Crystal; Space group; Case; Theory; Remark; Result
Be2SeTe; I-42d; (110) surface, 11.4 Å film; HSE03; -; surface ionization potential (IP) 6.01 eV
(1 1 0)-oriented monoclinic ZrO2 surface; #15; -; r²SCAN; -; surface ionization potential (IP) 7.44 eV
Cu2In2O5; Pna21; (110) surface, ending in O over Cu, InO (out of In2O) and InO3, from the bulk band edges; r²SCAN; -; surface ionization potential (IP) 5.35 eV
(1 0 0)-oriented cubic TiNi4GeO8 surface; #216; top layer half a plane of Ni2O4, then Ge, from the bulk band edges; HSE06; -; surface ionization potential (IP) 8.11 eV
CaHgF4; P4/mmm; (101) surface; r2SCAN+rVV10; -; surface ionization potential (IP) 7.90 eV
kiddcreekite (WSnCu6S8); -; (1 1 0) face, top layer half a plane of Cu4S4, then Cu2SnWS4, from the bulk band edges; r²SCAN; -; surface ionization potential (IP) 5.06 eV
high-temperature clinoenstatite (MgSiO3); -; (0 1 0) face, top layer half a plane of O, then Mg, from the bulk band edges; r²SCAN; -; surface ionization potential (IP) 7.95 eV
(1 3 0)-oriented orthorhombic PtSrO3 surface; #63; -; r²SCAN; -; surface ionization potential (IP) 3.76 eV
Mo4TiS8Se2; -; two-dimensional crystal; r²SCAN; doubtful; ionization potential (IP) 5.89 eV
(1 1 0)-oriented cubic ordered InAs0.75P0.25 surface; #215; top layer In2As2, then In2AsP, from the bulk band edges; r2SCAN+rVV10; -; surface ionization potential (IP) 5.16 eV
C6Te2F12; P21/c; (011) surface; r2SCAN+rVV10; -; surface ionization potential (IP) 6.35 eV
(0 0 1)-oriented monoclinic ordered GeTe0.75S0.25 surface; #13; top layer Ge, then Ge and Te3S, from the bulk band edges; HSE06; -; surface ionization potential (IP) 4.36 eV
CaPdF4; I4/mcm; (100) surface, ending in 2 F over CaPd, from the bulk band edges; HSE06; -; surface ionization potential (IP) 8.11 eV
(1 1 0)-oriented pseudowollastonite-type SrGeO3 surface; #15; top layer half a plane of SrO2, then O, from the bulk band edges; r²SCAN; -; surface ionization potential (IP) 6.20 eV
ScI3; R-3; sheet, 1 layer; rVV10; -; surface ionization potential (IP) 6.24 eV
(2 0 1)-oriented tetragonal Ca2Ge7O16 surface; #117; top layer O, then Ge, from the bulk band edges; HSE06; -; surface ionization potential (IP) 8.02 eV
(0 1 -1)-oriented triclinic V4MgO10 surface; #2; top layer O (out of VO), then V (out of VO) and O, from the bulk band edges; HSE06; -; surface ionization potential (IP) 8.45 eV
(0 0 1)-oriented tetragonal ordered Mg0.5Zn0.5SiP2 surface; #82; top layer half a plane of P, then MgSi, from the bulk band edges; r²SCAN; -; surface ionization potential (IP) 5.88 eV
(11-20)-oriented trigonal GaMnInF6 surface; #149; 5.4 Å film; PBEsol; -; surface ionization potential (IP) 5.08 eV
NaCaAlF6; P321; (10-10) surface, ending in F over F, F and Na, from the bulk band edges; HSE06; -; surface ionization potential (IP) 11.10 eV
(2 0 -3)-oriented monoclinic ordered Sr0.75Ca0.25TiO3 surface; #5; -; r2SCAN+rVV10; -; surface ionization potential (IP) 5.74 eV
(0001)-oriented rhombohedral BaTa2O11P2 surface; #166; top layer half a plane of Ba, then O, from the bulk band edges; HSE06; -; surface ionization potential (IP) 6.01 eV
(1 1 0)-oriented cubic ordered Mg0.75Cd0.25Se surface; #215; top layer Mg2Se2, then MgCdSe2, from the bulk band edges; r2SCAN+rVV10; -; surface ionization potential (IP) 6.40 eV
(1 0 0)-oriented monoclinic GaBa2GeN surface; #11; -; r2SCAN+rVV10; -; surface ionization potential (IP) 1.80 eV